{"compound": "ordered BeI₁.₅Br₀.₅", "space_group": "P222₁", "method": "r2SCAN+rVV10", "unit-cell volume [Å³]": 366.4, "number of atoms in the cell": 12}